Calculations on R-3m Sr3V2O8(01-12) on P3221 SiO2(10-10), fit 2 with r²SCAN+rVV10 with HSE06 band edges yield a valence-band offset (Sr₃V₂O₈ minus SiO₂) of 1.34 eV and a conduction-band offset (Sr₃V₂O₈ minus SiO₂) of -1.30 eV.

With r2SCAN meta-GGA, we obtain for V₄CrPt₅ [P4/mmm] an electric field gradient (EFG) Vzz at chromium nuclei of -1.38 ×10²¹ V/m², an EFG asymmetry (Cr) of 0.00, a modulus of the chromium nuclear quadrupole coupling e²Qq/h of 5.00 MHz and a position of the highest-frequency peak in the chromium NQR spectrum of 2.50 MHz.

Calculations on Ca₃Rh₃Ge₈ [C2/m] with r2SCAN meta-GGA yield a worst-axis resistivity scaling figure of merit ρ0 × λ of 40.4 ×10⁻¹⁶ Ω m².

With r2SCAN meta-GGA, we obtain for Ni₂B [Fddd] a density of 8.31 g cm⁻³, a decomposition energy ΔEd (compound minus competing phases) of 24 meV/atom, a crystal binding energy relative to isolated atoms of 5.43 eV atom⁻¹ and an electronic density of states at the Fermi level N(EF) of 0.62 per eV per atom. Experimentally, Ni2B (CuAl2 type, I4/mcm) has a density of 7.9 g/cm³.

With DFT (PBEsol), we obtain for Ce2Fe3CoP4 [C222] a formation energy from the elements of -1.09 eV atom⁻¹.

Calculations on electrons in hexagonal RbZnF3 [P63/mmc] with r²SCAN + spin-orbit coupling yield a thermopower at 600 K for a doping level of 1e+18 cm⁻³ of -484 uV/K, a thermopower at 600 K for a doping level of 1e+19 cm⁻³ of -289 uV/K and a thermopower at 600 K for a doping level of 1e+20 cm⁻³ of -122 uV/K.

With HSE06 hybrid DFT, we obtain for RbGeH₃ [P2₁/m] a density of 2.748 g cm⁻³, a mean distance to the closest neighbouring atom of 1.890 Å, a lattice parameter a of 5.007 Å, a lattice constant b of 5.659 Å, a unit cell dimension c of 7.297 Å and a conventional unit-cell parameter β of 109.7 degrees.

Calculations on Nb₅Pt [Cmmm] with HSE06 hybrid DFT yield a lowest optical-branch frequency at the BZ center (negative for an imaginary mode) of 90.27 cm-1.

With r2SCAN meta-GGA, we obtain for Sc₄CSeS₂ [P1̄] ((001) in-plane biaxial strain of -2.4%) a volume per atom of 16.6 Å³/atom.

Calculations on a ZrNI/Bi₂Te₂Se van der Waals heterostructure with r²SCAN+rVV10 yield an E_bind of 13.95 meV/Å^2 and a vertical distance between the layers of 3.76 Å.

Calculations on Ba₂GeSbAs [P2₁/m] with r²SCAN+rVV10 yield a stiffness coefficient c46 of -2.2 GPa.

With r2SCAN meta-GGA, we obtain for RbPm(SeO₄)₂ [P3̄] a formation energy from the elements of -1.66 eV atom⁻¹.

With r²SCAN shifted to the HSE06 gap, we obtain for Sr2BiIn3O8 [R3m] a refractive index for 589 nm light polarised normal to the c axis of 2.09 and a refractive index along the c axis at 589 nm of 2.06.

With r2SCAN meta-GGA, we obtain for Y₃ScCSb₂ [Immm] a volume dependence of the magnetic moment, ∂ln m/∂ln V of 0.85 and a K of 78.0 GPa.

Calculations on Cs₂Ce(PO₄)₂ [P3̄m1] with HSE06 hybrid DFT yield a theoretical Eg (direct) of 3.20 eV and a bandgap calculated with spin–orbit coupling (SOC) of 3.11 eV.

Calculations on CaCu3Ge4O12 [Im-3] with r2SCAN meta-GGA yield a formation energy from the elements of -1.65 eV atom⁻¹.

With r²SCAN + spin-orbit coupling, we obtain for conduction electrons in matlockite-type SrClF a thermopower at 300 K for a doping level of 1e+18 cm⁻³ of -423 uV/K, a thermopower at 300 K for a doping level of 1e+19 cm⁻³ of -230 uV/K and a thermopower at 300 K for a doping level of 1e+20 cm⁻³ of -78 uV/K.

Calculations on a neutral titanium-site vacancy (V_Ti) in Ti₈CN₇ [Fm3̄m] (8c position, (x, y, z) = (0.25, 0.25, 0.25), titanium-rich environment) with r2SCAN meta-GGA yield a formation enthalpy of 3.22 eV.

With r²SCAN+U, we obtain for CaLa₃Mn₄O₁₀ [Pc] a b-axis electron effective mass of 1.0 m_e and an electron effective mass along the a axis of 4.2 m_e.

With r2SCAN meta-GGA, we obtain for the (100) surface of FeNi2 [C2/m] (ending in FeNi over 2 Ni) a Fe surface-atom displacement along the outward normal, referenced to the slab center of -0.09 Å and a Ni surface-atom displacement along the outward normal, referenced to the slab center of -0.14 Å.

Calculations on FeCo₂Zn [P4/mmm] with r2SCAN meta-GGA yield a N(EF) of 0.44 per eV per atom.

With AM05, we obtain for V₄FeCo₅Al₂ [I4/mmm] a magnetic moment of 0.52 Bohr magnetons per atom.

With r²SCAN+U, we obtain for V11Sb9O40 [P-1] a ΔE_hull of 23 meV/atom, a density of 5.81 g cm⁻³ and a formation energy with SOC of -2.103 eV atom⁻¹.

Calculations on ordered ZnTe₀.₅S₀.₅ [P4̄m2] with r2SCAN meta-GGA (remark: signs depend on the cell's orientation) yield a second harmonic generation (SHG) coefficient d31 of 23.1 pm/V.